Computed values

## Ba2Y2CuPtO8 (Pnma, orthorhombic)
r2SCAN+U results
mass density: 7.18 g/cm^3
energy relative to competing phases: -1 meV/atom

## In4GaBi (P4/mmm)
r²SCAN results
width of the hyperbolic frequency range: 0.00 eV
interband ε_2 averaged over 800–2500 nm: 77

## C20H22F4I2N4O2 (P-1, triclinic)
r2SCAN+rVV10 results
V_zz(O): -14.7 ×10²¹ V/m²
asymmetry parameter η of the O EFG tensor: 0.38
absolute value of eQV_zz/h at the oxygen nucleus: 9.13 MHz
O NQR frequency ν_NQR (highest line): 2.66 MHz
V_zz(I): 121 ×10²¹ V/m²
asymmetry parameter η of the I EFG tensor: 0.01

## Cs3InCr2Cl9 (P-3m1, trigonal)
r2SCAN+U+rVV10 results
shortest Cr–Cl distance: 2.48 Å
shortest In–Cl distance: 2.69 Å
shortest Cs–Cl distance: 3.60 Å

## Mg2VO3(PO4) (Cm, monoclinic)
r²SCAN results
wavenumber of the most intense infrared band: 865 1/cm
intensity of the strongest IR band: 1398 km/mol
total IR intensity: 10103 km/mol
highest polar longitudinal optical phonon frequency: 1160 1/cm

## Ba3Cr2O8 (R-3m)
r2SCAN+rVV10 results
spin polarization around the Fermi energy: 100 %
maximum spin magnetic moment on a single atom: 0.849 μ_B

## CaInSn (P63/mmc)
r²SCAN results
Sn 5p orbital occupancy per atom: 3.3
normalized first moment of the occupied Sn 5p projected density of states about E_F: -2.73 eV

## KCuOsCl6 (C2, monoclinic)
r2SCAN+rVV10 results
energy above hull (E_hull): 70 meV/atom
atomisation energy per atom: 3.42 eV atom⁻¹
mass density: 3.65 g/cm^3
spin-orbit-corrected formation energy per atom: -1.039 eV atom⁻¹

## Cu3NiO6 (R3)
r2SCAN+U results
mass density: 6.15 g/cm^3
electronic density of states at the Fermi level N(E_F): 0.274 per eV per atom

## Sr2Pd3Al4Ge (P-4m2, tetragonal)
r²SCAN results
Pd 4d orbital occupancy per atom: 9.4
normalized first moment of the occupied Pd 4d projected density of states about E_F: -3.58 eV
Al 3p orbital occupancy per atom: 2.2
normalized first moment of the occupied Al 3p projected density of states about E_F: -2.84 eV
Ge 4s orbital occupancy per atom: 1.4
normalized first moment of the occupied Ge 4s projected density of states about E_F: -8.74 eV

## BaTi0.5Hf0.5O3/Ba0.5Sr0.5Zr0.5Sn0.5O3 heterostructure, pseudomorphic on BaTi0.5Hf0.5O3(001)
a dielectric-dependent hybrid + spin-orbit coupling results
valence band lineup (first layer measured from the second layer): 0.519 eV
calculated band gap of the first layer: 4.217 eV
calculated band gap of the second layer: 6.644 eV

## A15 V3Au, -1.6% biaxial strain in the (110) plane
GGA-PBEsol results
min. optical phonon freq. at Γ (imag. as negative): 83.50 1/cm

## Ge0.5Si0.5/Sn0.09375Si0.90625 heterostructure, pseudomorphic on Ge0.5Si0.5(110)
HSE06 + spin-orbit coupling results
conduction band lineup (second layer measured from the first layer): -0.240 eV
valence band lineup (first layer measured from the second layer): 0.113 eV
calculated band gap of the first layer: 0.991 eV
calculated band gap of the second layer: 0.863 eV

## LaMnSiN (P4/nmm, tetragonal)
LDA results
mean atomic volume: 14.8 A^3/atom

## ScNi2Ge2 (P4/nmm, tetragonal)
r²SCAN results
ρ × λ (worst axis): 13.1 ×10⁻¹⁶ Ω m²

## CaFe2Si2 (I4/mmm, tetragonal)
r²SCAN results
formation energy per atom: -0.35 eV atom⁻¹